First-principles data

Task: estimate the PET-OMAD-S (machine-learned potential) result for monoclinic AlN5Sc2Y2 in No. 8.
Answer: cell volume V 241.1 Å³ and number of formula units Z 2